TiGeO<sub>4</sub> in I-4m2, no. 119, lattice fixed to that of TiVO<sub>4</sub>
functional: LAK
theoretical E<sub>g</sub>: 2.92 eV

La<sub>4</sub>BiNSe<sub>2</sub> in Cmcm, no. 63
functional: HSE06 hybrid DFT
theoretical E<sub>g</sub>: 0.00 eV

BaNbS3 in Pm-3m
functional: HSE06 hybrid DFT
theoretical E<sub>g</sub>: 0.00 eV

SrZrSb in I4/mmm, no. 139
functional: HSE06 hybrid DFT
theoretical E<sub>g</sub>: 0.00 eV

ordered Mg<sub>0.5</sub>Cd<sub>0.25</sub>Zn<sub>0.25</sub>O in Cmmm, no. 65
functional: PBEsol+U
theoretical E<sub>g</sub>: 1.03 eV

GeAsS3F in C2/m
functional: r2SCAN+rVV10
theoretical E<sub>g</sub>: 2.38 eV

Rb<sub>2</sub>AgCuF<sub>8</sub> in Immm, no. 71
functional: HSE06 hybrid DFT
theoretical E<sub>g</sub>: 3.85 eV

C<sub>6</sub>H<sub>6</sub>S<sub>6</sub> in P2<sub>1</sub>/c, no. 14, at 1.5 GPa
functional: HISS
theoretical E<sub>g</sub>: 3.88 eV